Simulation summary

[r2SCAN] YPd2Sn (Fm-3m, no. 225): unit cell volume (Z = 4) = 307.8 Å³, volume per atom = 19.24 Å³
[HSE06] MgTi4O9 (P-1, no. 2): unit cell volume = 289.5 Å³, number of atoms in the cell = 28, volume per atom = 10.34 Å³
[r2SCAN] V4InZnC2 (P-6m2, no. 187): unit cell volume (Z = 1) = 100.2 Å³
[PBE] In3PAsSb (P3m1, no. 156): unit cell volume = 183.2 Å³, number of atoms in the cell = 6